Computed values

Compound  Symmetry  Functional  Remark  Result
monoclinic ordered InAl0.5Ga0.5O3  Cm  MACE-MPA-0+D3(BJ) (machine-learned potential)  -  conventional cell volume 239.0 Å³; number of atoms in the cell 20
alpha-SrSiO3  C2/c  r2SCAN+D3  -  cell volume 883.8 Å³; number of formula units Z 12
K2B4O7  P-1  r²SCAN  -  unit-cell volume 620.9 Å³; number of atoms in the cell 52
orthorhombic Ba4CaMg3  Pmmm  r²SCAN  -  unit cell volume (8 atoms) 358.1 Å³
rhombohedral Ti17MnO3  R3m  r²SCAN  -  unit-cell volume (hexagonal axes, 63 atoms) 953.2 Å³
tetragonal Rb2HI  P4/mmm  LDA  -  unit cell volume (Z = 1) 156.9 Å³; volume per atom 39.23 Å³
cubic ZrWV4  F-43m  MACE-MPA-0 (machine-learned potential)  -  unit cell volume 367.3 Å³; number of atoms in the cell 24; volume per atom 15.30 Å³
orthorhombic BaLa7As6TeS  Pmmm  r2SCAN+rVV10  -  unit-cell volume (Z = 2) 970.9 Å³; volume per atom 30.34 Å³
monoclinic Ag2Hf2NbPO10  C2  PBEsol  -  unit cell volume 461.5 Å³; number of atoms in the cell 32
hexagonal PdCuP  P-62m  PET-OMat-S (machine-learned potential)  -  conventional cell volume 123.5 Å³; number of atoms in the cell 9
tetragonal LaAgMgAl4  P4/mmm  PBEsol  -  unit cell volume 145.8 Å³; number of formula units Z 1
Mo3Rh  P63/mmc  PBEsol  -  cell volume 119.2 Å³; number of atoms in the cell 8
CaCoRhO4  Pnma  r²SCAN  -  unit cell volume 282.0 Å³; number of atoms in the cell 28
orthorhombic SrAl2HfO6  Imm2  SevenNet-0+D3(BJ) (machine-learned potential)  -  conventional cell volume (20 atoms) 205.9 Å³
rhombohedral Ba2Pb2Ti3GeO12  R3m  r2SCANh  -  unit cell volume (hexagonal axes, 60 atoms) 741.0 Å³; volume per atom 12.35 Å³
α-Ca  -  PET-OMat-S (machine-learned potential)  -  cell volume 168.2 Å³; number of atoms in the cell 4; volume per atom 42.05 Å³
Ca3Cu2Zn2P4  P-3m1  r2SCAN+rVV10  -  cell volume 202.5 Å³; number of formula units Z 1
WTaRuNi  Pmmm  SCAN  -  cell volume (4 atoms) 56.10 Å³; volume per atom 14.03 Å³
orthorhombic NaY(CO3)2  Pmc2_1  r²SCAN  -  unit cell volume 216.2 Å³; number of formula units Z 2
MnFeNi  I4mm  PET-OMat-S (machine-learned potential)  not the ground state  volume of the unit cell 67.83 Å³; number of atoms in the cell 6
orthorhombic Ag2OF  Pnna  r²SCAN  -  cell volume V (32 atoms) 462.1 Å³
cubic RbNiF3  Pm-3m  LAK  -  conventional cell volume 67.90 Å³; number of formula units Z 1; volume per atom 13.58 Å³
cubic Al7Sb9  F-43m  r2SCAN+rVV10  -  volume of the unit cell 1939 Å³; number of atoms in the cell 64
trigonal Zr3TiAs4  P3m1  HSE06  -  volume of the unit cell 154.8 Å³; number of formula units Z 1; volume per atom 19.36 Å³